| Crystal | Space group | System | Functional | Remark | Result | experiment |
|---|---|---|---|---|---|---|
| TaYF8 | C2/c | - | r2SCAN+rVV10 | - | volume 15 Å^3/atom | - |
| Sr3Fe2ZrO9 | P-3m1 | - | HSE06 | - | largest sphere-integrated Fe moment magnitude 3.52 Bohr magnetons | - |
| InMgDy | P-62m | - | r2SCAN | - | ρλ figure of merit along the worst transport axis 119 ×10⁻¹⁶ Ω m² | - |
| NaCl(001) (rock salt structure)–Al(111) interface | - | - | r2SCAN+rVV10 | this method failed a lab check: a work of adhesion's change between two substrates | W_sep 0.250 J/m^2; adhesion energy W_ad (capped at twice the metal's surface energy) 0.254 J/m^2; contact angle (CA) 139 deg | Al on NaCl: work of adhesion = 0.334 J/m² |
| La3S4 | I-43d | - | r2SCAN | - | T_c assuming an effective Coulomb repulsion μ* of 0.10 18 K; T_c assuming an effective Coulomb repulsion μ* of 0.16 14 K | - |
| NiWP2 | P63/mmc | conduction electrons | HSE06 + spin-orbit coupling | - | Seebeck coefficient at 900 K and a carrier concentration of 1e+21 cm⁻³ -13 uV/K | - |
| WSiO5 | Cc | - | G0W0@r2SCAN (with r2SCAN's spin-orbit coupling added) | - | minimum vertical band gap from one-shot GW with spin-orbit coupling 5.29 eV; calculated minimum direct gap minus fundamental gap from G0W0 with spin-orbit coupling 0.06 eV | - |
| Ag2MgSb | P4/mmm | - | r2SCAN | - | avg. Im ε_inter for λ from 800 to 2500 nm 8.8 | - |